Simulation summary

[r2SCAN meta-GGA] Gd3CuSiS7 (space group P63), (11-20) surface, ending in Gd (out of GdS) over Gd, S (out of GdS) and S: filled surface-state level above E_v = 0.15 eV, depth of empty surface states below the conduction band minimum = 0.73 eV, mean in-plane tensile surface stress = 0.2 N/m
[r2SCAN meta-GGA] anhydrite (CaSO4), (010) face, terminated by 2 O over CaS: filled surface-state level above E_v = 0.20 eV, depth of empty surface states below the conduction band minimum = 0.45 eV, mean in-plane tensile surface stress = 1.3 N/m
[r2SCAN+U+rVV10] orthorhombic C4H6MnO6 (space group P2_12_12_1, no. 19), (010) face, terminated by H over HO, O, H (out of C2H), half a plane of H, 2 C (out of C2H) and O: filled surface-state level above E_v = 0.55 eV, mean in-plane tensile surface stress = -0.1 N/m
[r2SCAN meta-GGA] BaGd2O4 (space group Pnma), (100) surface, ending in half a plane of Ba over O: filled surface-state level above E_v = 0.16 eV, depth of empty surface states below the conduction band minimum = 1.14 eV, mean in-plane tensile surface stress = 0.3 N/m
[r2SCAN meta-GGA] cubic BaLu2O4 (space group Fd-3m, no. 227), (311) face, terminated by half a plane of Lu over 2 O: filled surface-state level above E_v = 0.56 eV, depth of empty surface states below the conduction band minimum = 1.10 eV, mean in-plane tensile surface stress = 0.6 N/m
[r2SCAN+rVV10] orthorhombic MnF5 (space group Pnma, no. 62), (110) face, terminated by 2 F over 3 F (remark: The electron affinity lies outside the usual range, so it may be wrong): filled surface-state level above E_v = 0.18 eV, mean in-plane tensile surface stress = 0.2 N/m
[r2SCAN meta-GGA] orthorhombic NaAlF4 (space group Cmcm, no. 63), (001) face, terminated by half a plane of F over NaAlF: filled surface-state level above E_v = 0.86 eV, depth of empty surface states below the conduction band minimum = 0.18 eV, mean in-plane tensile surface stress = 1.1 N/m
[r2SCAN meta-GGA] cubic Mg2RuH6 (space group Fm-3m, no. 225), (331) face, terminated by 2 H (out of MgH3) over MgH (out of MgH3) and Ru: filled surface-state level above E_v = 0.54 eV, mean in-plane tensile surface stress = 0.2 N/m
[r2SCAN meta-GGA] tetragonal SrAgSF (space group P4/nmm, no. 129), (101) face, terminated by Sr over AgF: filled surface-state level above E_v = 0.36 eV, mean in-plane tensile surface stress = -0.2 N/m
[r2SCAN meta-GGA] orthorhombic TlBaVO4 (space group Pnma, no. 62), (100) face, terminated by Tl over 3 O (out of VO3), V (out of VO3) and Ba2O2: filled surface-state level above E_v = 0.17 eV, mean in-plane tensile surface stress = 0.2 N/m
[r2SCAN meta-GGA] trigonal PdAs2O6 (space group P-31m, no. 162), (10-10) face, terminated by 2 O over As: filled surface-state level above E_v = 0.74 eV, depth of empty surface states below the conduction band minimum = 0.19 eV, mean in-plane tensile surface stress = 1.7 N/m
[r2SCAN meta-GGA] orthorhombic RhPS (space group Pca2_1, no. 29), (100) face, terminated by PS over Rh: filled surface-state level above E_v = 0.66 eV, depth of empty surface states below the conduction band minimum = 0.59 eV, mean in-plane tensile surface stress = 0.0 N/m
[r2SCAN meta-GGA] tetragonal PtS (space group P4_2/mmc, no. 131), (100) face, terminated by half a plane of PtS2 over Pt: filled surface-state level above E_v = 0.16 eV, mean in-plane tensile surface stress = -0.1 N/m
[r2SCAN meta-GGA] α-Y2Si2O7, (01-1) face, terminated by O over YO: filled surface-state level above E_v = 0.35 eV, depth of empty surface states below the conduction band minimum = 0.63 eV, mean in-plane tensile surface stress = 1.0 N/m
[r2SCAN meta-GGA] orthorhombic Ca5Te3O14 (space group Cmce, no. 64), (110) face, terminated by Ca over half a plane of Ca2O2 and O: filled surface-state level above E_v = 0.42 eV, depth of empty surface states below the conduction band minimum = 0.40 eV, mean in-plane tensile surface stress = -0.4 N/m
[r2SCAN meta-GGA] orthorhombic NaNpO2(CO3) (space group Pmn2_1, no. 31), (110) face, terminated by O over half a plane of Np2O4, C, O and O: filled surface-state level above E_v = 0.12 eV, mean in-plane tensile surface stress = 0.6 N/m
[r2SCAN meta-GGA] hexagonal Dy3CuGeS7 (space group P6_3, no. 173), (10-10) face, terminated by half a plane of Cu over 2 S (remark: 4f levels left out): filled surface-state level above E_v = 0.33 eV, mean in-plane tensile surface stress = 0.0 N/m
[r2SCAN meta-GGA] monoclinic ordered PbZr0.5Ti0.5O3 (space group Cm, no. 8), (010) face, terminated by half a plane of O over Pb2ZrTiO2: filled surface-state level above E_v = 0.23 eV, mean in-plane tensile surface stress = 1.5 N/m
[r2SCAN+U] MgV4O10 (space group P-1), (01-1) surface, ending in VO over O: filled surface-state level above E_v = 0.23 eV, mean in-plane tensile surface stress = -0.3 N/m
[r2SCAN+rVV10] orthorhombic Ba3P4 (space group Fdd2, no. 43), (100) face, terminated by P over P and Ba: filled surface-state level above E_v = 0.23 eV, mean in-plane tensile surface stress = -0.6 N/m
[r2SCAN+rVV10] Cs4TlSbCl12 (space group I41/amd), (101) surface, ending in half a plane of Cs2Cl2 over TlCl4: filled surface-state level above E_v = 0.50 eV, mean in-plane tensile surface stress = 0.1 N/m
[r2SCAN meta-GGA] BeSiP2 (space group I-42d), (001) surface, ending in half a plane of P over BeSi: filled surface-state level above E_v = 0.34 eV, depth of empty surface states below the conduction band minimum = 0.58 eV, mean in-plane tensile surface stress = 1.3 N/m
[r2SCAN+rVV10] Rb2AgAsS4 (space group P-1), (10-1) surface, ending in Ag over Rb2S2: filled surface-state level above E_v = 0.28 eV, mean in-plane tensile surface stress = 0.0 N/m
[r2SCAN meta-GGA] beta-BaZrF6, (110) face, terminated by 2 F over F: filled surface-state level above E_v = 0.30 eV, mean in-plane tensile surface stress = 1.4 N/m